Computed values

## cesium hexafluoroiodate(V) (CsIF6) (R-3m, #166)
revTPSS results
unit cell volume (hexagonal axes, Z = 3): 506.8 Å³

## Zn2CdSeTe2 (P3m1, #156)
DFT (r2SCAN) results
unit cell volume (6 atoms): 171.9 Å³
volume per atom: 28.66 Å³

## AlInO3 (R3m, #160)
PW91 results
unit cell volume (hexagonal axes): 170.7 Å³
number of formula units Z: 3
volume per atom: 11.38 Å³

## niobium diarsenide (NbAs2) (I4/mmm, #139)
MACE-MPA-0 (machine-learned potential) results
unit cell volume: 101.6 Å³
number of atoms in the cell: 6
volume per atom: 16.93 Å³

## AlSrGeH (P3m1, #156)
DFT (r2SCAN) results
unit cell volume: 77.68 Å³
number of atoms in the cell: 4

## ZnMgGeSiP4 (I-4, #82)
DFT (r2SCAN) results
unit cell volume: 327.1 Å³
number of formula units Z: 2

## BeZnO2 (Pna2_1, #33)
DFT (r2SCAN) results
unit cell volume: 144.5 Å³
number of atoms in the cell: 16

## ZrMgLiNaSe4 (P2/m, #10)
hybrid DFT (HSE06) results
unit cell volume: 174.6 Å³
number of atoms in the cell: 8

## Bi2MgO6 (C2/m, #12)
optB88-vdW results
unit cell volume (18 atoms): 252.1 Å³
volume per atom: 14.01 Å³

## ZnCaSi (P6_3/mmc, #194)
DFT (PBEsol) results
unit cell volume (6 atoms): 122.3 Å³

## GeSn6C (R3m)
DFT (PBEsol) results
unit cell volume (hexagonal axes): 696.4 Å³
number of formula units Z: 3

## Al3Rh2Ir (P4/mmm, #123)
hybrid DFT (HSE06) results
unit cell volume (Z = 1): 78.88 Å³
volume per atom: 13.15 Å³

## ZrGe2SiO8 (Immm, #71)
DFT (PBE) results
unit cell volume (24 atoms): 245.7 Å³

## Cd4SeTe3 (Cm, #8)
DFT (PBE) results
unit cell volume: 553.7 Å³
number of formula units Z: 2

## CdSc2S4 (Fd-3m)
DFT (r2SCAN) results
unit cell volume (56 atoms): 1250 Å³
volume per atom: 22.33 Å³

## Mg2PbS3 (P-3m1)
MACE-MPA-0 (machine-learned potential) results
unit cell volume (Z = 1): 124.9 Å³
volume per atom: 20.82 Å³

## ZrSSe (Pnma, #62)
DFT (r2SCAN) results
unit cell volume (Z = 4): 231.6 Å³

## DyH2Br (R-3m, #166)
r²SCAN+rVV10 results
unit cell volume (hexagonal axes): 370.3 Å³
number of formula units Z: 6

## TiNbGe (P4/nmm)
optB88-vdW results
unit cell volume (6 atoms): 99.77 Å³

## Re2P (Pnma, #62)
DFT (r2SCAN) results
unit cell volume (Z = 4): 163.7 Å³
volume per atom: 13.64 Å³

## NiMoTa2 (P4/mmm, #123)
DFT (r2SCAN) results
unit cell volume (Z = 1): 62.01 Å³

## TlNi2GeO7As (P-3, #147)
r²SCAN+U+rVV10 results
unit cell volume: 306.5 Å³
number of formula units Z: 2

## orthorhombic CuGeO3 (Pmma)
r²SCAN+D4 results
unit cell volume (10 atoms): 118.0 Å³

## trivanadium heptoxide (V3O7) (C2/c, #15)
r²SCAN+U results
unit cell volume: 1469 Å³
number of atoms in the cell: 120